{"compound": "LaCoCu", "space_group": "P2_1/c", "method": "DFT-r2SCAN", "formation enthalpy [eV atom⁻¹]": 0.03}
{"compound": "Cs2AgZn(SCN)5", "space_group": "Pmn21", "method": "DFT-r2SCAN", "elastic tensor component C11 [GPa]": 24.1, "elastic tensor component C12 [GPa]": 9.2, "elastic tensor component C13 [GPa]": 11.1, "elastic tensor component C22 [GPa]": 17.0, "elastic tensor component C23 [GPa]": 6.2, "elastic tensor component C33 [GPa]": 18.4}
{"compound": "lanthanum chromium borate", "space_group": "R32", "system": "600 K", "method": "r2SCAN+U", "κL along a [W m-1 K-1]": 4.3, "lattice thermal conductivity κl in the b direction [W m-1 K-1]": 4.3, "κL along c [W m-1 K-1]": 3.7}
{"compound": "PdCu3(111) [Pm-3m]/Cr2O3(0001) [R-3c] interface", "method": "r2SCAN+rVV10", "minimum atom–atom distance between film and substrate [Å]": 2.24, "interfacial dipole [eV]": 1.40}